Computed values

1. MgInPb2 (P4/mmm, #123): DFT-r2SCAN cell volume V (4 atoms) 109.4 Å³